DFT results

compound, symmetry, method, remark, result
trigonal CoGeMoSe₆, P3m1, r²SCAN+rVV10, -, net magnetic moment 0.00 μB per formula unit
ZrNiSb, Pnma, r2SCAN, -, total magnetic moment per formula unit 0.00 μB
monoclinic K₂Mn₂O₃, P2₁/c, r²SCAN+U, -, magnetic moment per formula unit 0.00 μB
monoclinic K₂VO(SO₄)₂, Cc, r²SCAN+U+rVV10, the magnetic order is undecided, magnetic moment 1.00 μB per formula unit
orthorhombic strontium hydroxyfluoride, Pmn2₁, r2SCAN, -, total spin moment per formula unit 0.00 μB
LiCuAl2S4, I-4, r2SCAN, -, total magnetic moment 0.00 μB per formula unit
cubic TiV₃Mn₄As₄, P-43m, PBE, -, total spin moment 4.73 μB/formula unit
rhombohedral GeSb₂Se₄, R3m, vdW-DF-cx, -, total magnetic moment 0.00 μB per formula unit